First-principles data

crystal	symmetry	theory	result
Y12Fe6Al	No. 204	r²SCAN	Fermi-level DOS projected onto Y 4d orbitals (per eV per Y atom) 0.81; Fermi-level DOS projected onto Fe 3d orbitals (per eV per Fe atom) 0.56; Fermi-level DOS projected onto Al 3p orbitals (per eV per Al atom) 0.35
Ru3S8	No. 148	r²SCAN	Fermi-level DOS projected onto Ru 4d orbitals (per eV per Ru atom) 0.80; Fermi-level DOS projected onto S 3p orbitals (per eV per S atom) 0.34
Sr3Ag2Au	No. 65	r²SCAN	Fermi-level DOS projected onto Sr 4d orbitals (per eV per Sr atom) 1.00; Fermi-level DOS projected onto Ag 4d orbitals (per eV per Ag atom) 0.034; Fermi-level DOS projected onto Au 5d orbitals (per eV per Au atom) 0.050
MgIn5Te8	No. 5	r2SCAN+rVV10	Fermi-level DOS projected onto In 5s orbitals (per eV per In atom) 0.29; Fermi-level DOS projected onto In 5p orbitals (per eV per In atom) 0.072; Fermi-level DOS projected onto Te 5s orbitals (per eV per Te atom) 0.025; Fermi-level DOS projected onto Te 5p orbitals (per eV per Te atom) 0.22
NbNiSi	No. 62	r²SCAN	Fermi-level DOS projected onto Nb 4d orbitals (per eV per Nb atom) 0.86; Fermi-level DOS projected onto Ni 3d orbitals (per eV per Ni atom) 0.69; Fermi-level DOS projected onto Si 3p orbitals (per eV per Si atom) 0.18
Y3Pt8In	R3m	r²SCAN	Fermi-level DOS projected onto Y 4d orbitals (per eV per Y atom) 0.69; Fermi-level DOS projected onto Pt 5d orbitals (per eV per Pt atom) 0.42; Fermi-level DOS projected onto In 5s orbitals (per eV per In atom) 0.059; Fermi-level DOS projected onto In 5p orbitals (per eV per In atom) 0.84
Nb4RhPt3	No. 12	r²SCAN	Fermi-level DOS projected onto Nb 4d orbitals (per eV per Nb atom) 0.80; Fermi-level DOS projected onto Rh 4d orbitals (per eV per Rh atom) 0.32; Fermi-level DOS projected onto Pt 5d orbitals (per eV per Pt atom) 0.21
Co7Ga	No. 225	r²SCAN	Fermi-level DOS projected onto Co 3d orbitals (per eV per Co atom) 0.80; Fermi-level DOS projected onto Ga 4s orbitals (per eV per Ga atom) 0.024; Fermi-level DOS projected onto Ga 4p orbitals (per eV per Ga atom) 0.19
Ti2RuCu	P4/mmm	r²SCAN	Fermi-level DOS projected onto Ti 3d orbitals (per eV per Ti atom) 1.40; Fermi-level DOS projected onto Ru 4d orbitals (per eV per Ru atom) 0.19; Fermi-level DOS projected onto Cu 3d orbitals (per eV per Cu atom) 0.31
LaPd6Au6	Immm	r²SCAN	Fermi-level DOS projected onto La 5d orbitals (per eV per La atom) 0.29; Fermi-level DOS projected onto La 4f orbitals (per eV per La atom) 0.057; Fermi-level DOS projected onto Pd 4d orbitals (per eV per Pd atom) 0.52; Fermi-level DOS projected onto Au 5d orbitals (per eV per Au atom) 0.098
Sc5In	No. 38	r²SCAN	Fermi-level DOS projected onto Sc 3d orbitals (per eV per Sc atom) 0.91; Fermi-level DOS projected onto In 5s orbitals (per eV per In atom) 0.016; Fermi-level DOS projected onto In 5p orbitals (per eV per In atom) 0.28
SrLa2Sn2	No. 127	r²SCAN	Fermi-level DOS projected onto Sr 4d orbitals (per eV per Sr atom) 0.29; Fermi-level DOS projected onto La 5d orbitals (per eV per La atom) 0.39; Fermi-level DOS projected onto La 4f orbitals (per eV per La atom) 0.054; Fermi-level DOS projected onto Sn 5s orbitals (per eV per Sn atom) 0.002; Fermi-level DOS projected onto Sn 5p orbitals (per eV per Sn atom) 0.23
MnRhAs	No. 189	r²SCAN	Fermi-level DOS projected onto Mn 3d orbitals (per eV per Mn atom) 0.43; Fermi-level DOS projected onto Rh 4d orbitals (per eV per Rh atom) 0.67; Fermi-level DOS projected onto As 4s orbitals (per eV per As atom) 0.037; Fermi-level DOS projected onto As 4p orbitals (per eV per As atom) 0.38
Zr4InGe	No. 124	r²SCAN	Fermi-level DOS projected onto Zr 4d orbitals (per eV per Zr atom) 0.90; Fermi-level DOS projected onto In 5s orbitals (per eV per In atom) 0.020; Fermi-level DOS projected onto In 5p orbitals (per eV per In atom) 0.36; Fermi-level DOS projected onto Ge 4s orbitals (per eV per Ge atom) 0.011; Fermi-level DOS projected onto Ge 4p orbitals (per eV per Ge atom) 0.15
Mg2Ni3In3	No. 193	r²SCAN	Fermi-level DOS projected onto Ni 3d orbitals (per eV per Ni atom) 0.39; Fermi-level DOS projected onto In 5s orbitals (per eV per In atom) 0.051; Fermi-level DOS projected onto In 5p orbitals (per eV per In atom) 0.26
Y5Ru4Si14	P21/c	r²SCAN	Fermi-level DOS projected onto Y 4d orbitals (per eV per Y atom) 0.45; Fermi-level DOS projected onto Ru 4d orbitals (per eV per Ru atom) 0.45; Fermi-level DOS projected onto Si 3p orbitals (per eV per Si atom) 0.20
Zr3Cu9Al2	No. 71	r²SCAN	Fermi-level DOS projected onto Zr 4d orbitals (per eV per Zr atom) 1.54; Fermi-level DOS projected onto Cu 3d orbitals (per eV per Cu atom) 0.14; Fermi-level DOS projected onto Al 3p orbitals (per eV per Al atom) 0.50
YbAuSi	No. 44	r²SCAN	Fermi-level DOS projected onto Yb 5d orbitals (per eV per Yb atom) 0.45; Fermi-level DOS projected onto Yb 4f orbitals (per eV per Yb atom) 0.66; Fermi-level DOS projected onto Au 5d orbitals (per eV per Au atom) 0.055; Fermi-level DOS projected onto Si 3p orbitals (per eV per Si atom) 0.19
MgZr3Fe8	No. 160	r²SCAN	Fermi-level DOS projected onto Zr 4d orbitals (per eV per Zr atom) 0.42; Fermi-level DOS projected onto Fe 3d orbitals (per eV per Fe atom) 0.40
Li23Sr6	Fm-3m	r²SCAN	Fermi-level DOS projected onto Sr 4d orbitals (per eV per Sr atom) 1.15
CaNi6B4	No. 164	r²SCAN	Fermi-level DOS projected onto Ca 3d orbitals (per eV per Ca atom) 0.14; Fermi-level DOS projected onto Ni 3d orbitals (per eV per Ni atom) 0.61; Fermi-level DOS projected onto B 2p orbitals (per eV per B atom) 0.36
CsHgCl2	I4/mmm	r2SCAN+rVV10	Fermi-level DOS projected onto Hg 5d orbitals (per eV per Hg atom) 0.001; Fermi-level DOS projected onto Cl 3p orbitals (per eV per Cl atom) 0.005
Y5Pt	No. 12	r²SCAN	Fermi-level DOS projected onto Y 4d orbitals (per eV per Y atom) 0.71; Fermi-level DOS projected onto Pt 5d orbitals (per eV per Pt atom) 0.17
CaLa2Bi9	No. 123	r2SCAN+rVV10	Fermi-level DOS projected onto Ca 3d orbitals (per eV per Ca atom) 0.22; Fermi-level DOS projected onto La 5d orbitals (per eV per La atom) 0.45; Fermi-level DOS projected onto La 4f orbitals (per eV per La atom) 0.19; Fermi-level DOS projected onto Bi 6s orbitals (per eV per Bi atom) 0.034; Fermi-level DOS projected onto Bi 6p orbitals (per eV per Bi atom) 0.48